Calculated properties

crystal; symmetry; case; method; remark; result
Na3CeI6; C2; -; r2SCAN+U; -; magnetisation 0.029 T
Tm(NO3)3; P21/c; -; r2SCAN+rVV10; -; "elastic constant (C11) 53.6 GPa; elastic constant (C12) 21.2 GPa; elastic constant (C13) 14.5 GPa; elastic constant (C22) 105 GPa; elastic constant (C23) 5.8 GPa; elastic constant (C33) 48.2 GPa"
CuNbS3; Cmcm; -; DFT-r2SCAN; -; "permittivity at 633 nm (ε1) 16; permittivity at 633 nm (ε2) 12"
BaSn2O3; C2/c; O vacancy, site 4e at 0 0.63 0.25; r2SCAN with HSE06 band edges; further charges may be stable; "unpaired electrons (charge +2) 0.00; unpaired electrons (charge +1) 1; unpaired electrons (charge 0) 0.00"
LiBe5NOF12; C2; -; r2SCAN+D3; -; volume 18.2 Å³ per atom
AuAs2; Pnnm; -; DFT-r2SCAN; -; "electrons per atom (filled shells, Au 5d) 9.3; band centre from the Fermi level (filled shells, Au 5d) -5.54 eV; electrons per atom (filled shells, As 4s) 1.8; band centre from the Fermi level (filled shells, As 4s) -11.12 eV; electrons per atom (filled shells, As 4p) 3.4; band centre from the Fermi level (filled shells, As 4p) -3.77 eV"
Pnma Ir2Si(100) on Fm-3m BaO(100); -; -; r2SCAN+rVV10 with HSE06 band edges; this method failed a lab check: a barrier's change between two metals on one substrate; "electron barrier 0.977 eV; hole barrier 2.25 eV"
P63/mcm Ti5Si3(10-10) on Fd-3m LaNi2(110); -; -; r2SCAN+rVV10; -; "work of separation 3.96 J/m²; shortest distance across 2.21 Å; contact potential 1.02 eV"